Simulation summary

| crystal | space group | functional | result |
|---|---|---|---|
| KGaSe2 | I-42d | PET-OMAD-S (machine-learned potential) | cell volume V 453.2 Å³; number of formula units Z 4; volume per atom 28.33 Å³ |
| sodium silver indium chloride NaAg2InCl6 | R3 | vdW-DF3-opt2 | conventional cell volume (hexagonal axes, Z = 3) 718.4 Å³ |